Simulation summary

Within r2SCAN, Sr4CaCr2O6S2 (space group P-4m2, no. 115) is found to have an electron density of states mass of 3.3 m_e, an effective density of conduction states at 300 K of 1.5e+20 per cm³, a distance to the next conduction band of its spin of 0.01 eV, a hole mass of 4.0 m_e, a hole density of states mass of 6.1 m_e and an effective density of valence states at 300 K of 3.7e+20 per cm³.

Within r2SCAN, perovskite CaZrS3 (space group Pnma) is found to have an electron density of states mass of 0.99 m_e, an effective density of conduction states at 300 K of 2.5e+19 per cm³, a distance to the next conduction band of 0.00 eV, a hole mass of 0.52 m_e, a hole density of states mass of 0.60 m_e and an effective density of valence states at 300 K of 1.2e+19 per cm³.

C14H14Cl4O (space group P-1, no. 2) was studied in r2SCAN+rVV10, where its electron density of states mass equals 4.8 m_e, its effective density of conduction states at 300 K equals 2.7e+20 per cm³, its distance to the next conduction band equals 0.00 eV, its hole mass equals 12 m_e, its hole density of states mass equals 8.4 m_e and its effective density of valence states at 300 K equals 6.1e+20 per cm³.

Within r2SCAN, Rb3TiOF5 (space group I4mm, no. 107) is found to have an electron density of states mass of 17 m_e, an effective density of conduction states at 300 K of 1.7e+21 per cm³, a distance to the next conduction band of 0.67 eV, a hole mass of 12 m_e, a hole density of states mass of 20 m_e and an effective density of valence states at 300 K of 2.2e+21 per cm³.

KSF5 (space group Cc, no. 9) was studied in r2SCAN, where its electron density of states mass equals 5.9 m_e, its effective density of conduction states at 300 K equals 3.6e+20 per cm³, its distance to the next conduction band equals 0.00 eV, its hole mass equals 13 m_e, its hole density of states mass equals 26 m_e and its effective density of valence states at 300 K equals 3.3e+21 per cm³.

Within r2SCAN+rVV10, BaSrZnS3 (space group Pnma, no. 62) is found to have an electron density of states mass of 0.55 m_e, an effective density of conduction states at 300 K of 1e+19 per cm³, a distance to the next conduction band of 0.13 eV, a hole mass of 1.3 m_e, a hole density of states mass of 1.9 m_e and an effective density of valence states at 300 K of 6.5e+19 per cm³.

Within r2SCAN, AmTaF7 (space group P2_1/m, no. 11) is found to have an electron density of states mass of 7.8 m_e, an effective density of conduction states at 300 K of 5.4e+20 per cm³, a distance to the next conduction band of its spin of 0.00 eV, a distance to the conduction bottom of the other spin of 0.25 eV, a hole density of states mass of 29 m_e and an effective density of valence states at 300 K of 3.9e+21 per cm³.

NaPr2(SO4)2F3 (space group C2/c) was studied in r2SCAN, where its electron density of states mass equals 7.8 m_e, its effective density of conduction states at 300 K equals 5.5e+20 per cm³, its distance to the next conduction band equals 0.00 eV, its hole mass equals 10 m_e, its hole density of states mass equals 11 m_e and its effective density of valence states at 300 K equals 9.6e+20 per cm³.

C3H7ClN6 (space group C2/m) was studied in r2SCAN+rVV10, where its electron density of states mass equals 3.7 m_e, its effective density of conduction states at 300 K equals 1.8e+20 per cm³, its distance to the next conduction band equals 0.02 eV, its hole mass equals 5.9 m_e, its hole density of states mass equals 5.5 m_e and its effective density of valence states at 300 K equals 3.2e+20 per cm³.

Within r2SCAN+U, MnSn2F11 (space group C2, no. 5) is found to have an electron density of states mass of 1.0 m_e, an effective density of conduction states at 300 K of 2.6e+19 per cm³, a distance to the next conduction band of its spin of 0.64 eV, a distance to the conduction bottom of the other spin of 2.13 eV, a hole mass of 32 m_e and a hole density of states mass of 9.1 m_e.

Within r2SCAN, FeTiTe (space group F-43m) is found to have an electron density of states mass of 1.5 m_e, an effective density of conduction states at 300 K of 4.7e+19 per cm³, a distance to the next conduction band of 0.19 eV, a hole mass of 1.3 m_e, a hole density of states mass of 4.9 m_e and an effective density of valence states at 300 K of 2.7e+20 per cm³.

Within r2SCAN, chlorothionite (K2Cu(SO4)Cl2) is found to have an electron density of states mass of 11 m_e, an effective density of conduction states at 300 K of 9.5e+20 per cm³, a distance to the next conduction band of its spin of 0.00 eV, a distance to the conduction bottom of the other spin of 3.56 eV, a hole mass of 2.9 m_e and a hole density of states mass of 9.1 m_e.

Within r2SCAN, Bi2Ge2O7 (space group C2/m, no. 12) is found to have an electron density of states mass of 0.55 m_e, an effective density of conduction states at 300 K of 1e+19 per cm³, a distance to the next conduction band of 1.80 eV, a hole mass of 1.3 m_e, a hole density of states mass of 2.3 m_e and an effective density of valence states at 300 K of 9e+19 per cm³.

Within r2SCAN+U, Rb3WCl2F6 (space group P-3m1, no. 164) is found to have an electron density of states mass of 36 m_e, an effective density of conduction states at 300 K of 5.5e+21 per cm³, a distance to the next conduction band of its spin of 0.00 eV, a hole density of states mass of 22 m_e, an effective density of valence states at 300 K of 2.5e+21 per cm³ and a distance to the next valence band of its spin of 1.03 eV.

half-Heusler HfPtGe (space group F-43m) was studied in r2SCAN, where its electron density of states mass equals 2.3 m_e, its effective density of conduction states at 300 K equals 8.8e+19 per cm³, its distance to the next conduction band equals 0.67 eV, its hole mass equals 0.57 m_e, its hole density of states mass equals 2.2 m_e and its effective density of valence states at 300 K equals 8.3e+19 per cm³.

orthorhombic SrH2 was studied in r2SCAN, where its electron density of states mass equals 1.7 m_e, its effective density of conduction states at 300 K equals 5.3e+19 per cm³, its distance to the next conduction band equals 0.00 eV, its hole mass equals 2.7 m_e, its hole density of states mass equals 4.2 m_e and its effective density of valence states at 300 K equals 2.2e+20 per cm³.

POF (space group P21) was studied in r2SCAN+rVV10, where its electron density of states mass equals 3.7 m_e, its effective density of conduction states at 300 K equals 1.8e+20 per cm³, its distance to the next conduction band equals 0.56 eV, its hole mass equals 1.1 m_e, its hole density of states mass equals 2.5 m_e and its effective density of valence states at 300 K equals 1e+20 per cm³.

Within r2SCAN+U, Mg2MnNbO6 (space group P1) is found to have an electron density of states mass of 9.3 m_e, an effective density of conduction states at 300 K of 7.1e+20 per cm³, a distance to the next conduction band of its spin of 1.36 eV, a hole mass of 4.2 m_e, a hole density of states mass of 4.7 m_e and an effective density of valence states at 300 K of 2.6e+20 per cm³.

Within r2SCAN+U, NaLiUBr6 (space group P-31c, no. 163) is found to have an electron density of states mass of 17 m_e, an effective density of conduction states at 300 K of 1.8e+21 per cm³, a distance to the next conduction band of its spin of 0.00 eV, a distance to the conduction bottom of the other spin of 1.00 eV, a hole mass of 11 m_e and a hole density of states mass of 11 m_e.

Within r2SCAN, Ca2TiO4 (space group Fddd) is found to have an electron density of states mass of 0.70 m_e, an effective density of conduction states at 300 K of 1.5e+19 per cm³, a distance to the next conduction band of 0.91 eV, a hole mass of 3.3 m_e, a hole density of states mass of 5.2 m_e and an effective density of valence states at 300 K of 2.9e+20 per cm³.

Within r2SCAN+rVV10, Tl2Ag2ZrSe4 (space group C2/m, no. 12) is found to have an electron density of states mass of 0.66 m_e, an effective density of conduction states at 300 K of 1.3e+19 per cm³, a distance to the next conduction band of 0.85 eV, a hole mass of 0.60 m_e, a hole density of states mass of 0.82 m_e and an effective density of valence states at 300 K of 1.9e+19 per cm³.

C8H13Cl2N5O4Zn (space group P-1, no. 2) was studied in r2SCAN+rVV10, where its electron density of states mass equals 10 m_e, its effective density of conduction states at 300 K equals 8e+20 per cm³, its distance to the next conduction band equals 0.06 eV, its hole mass equals 9.8 m_e, its hole density of states mass equals 8.2 m_e and its effective density of valence states at 300 K equals 5.9e+20 per cm³.

Within r2SCAN, BaIrSbO6 (space group P312, no. 149) is found to have an electron density of states mass of 27 m_e, an effective density of conduction states at 300 K of 3.6e+21 per cm³, a distance to the next conduction band of its spin of 0.00 eV, a hole mass of 2.6 m_e, a hole density of states mass of 4.7 m_e and an effective density of valence states at 300 K of 2.6e+20 per cm³.